GGA-PBE gives FeMn in Pm3̄m a unit-cell volume (Z = 1) of 22.20 Å³.

PET-MAD-S 1.6 (machine-learned potential) predicts that MgZn₃Se₃Te in Amm2 has a unit cell volume of 400.6 Å³ and a number of formula units Z of 2.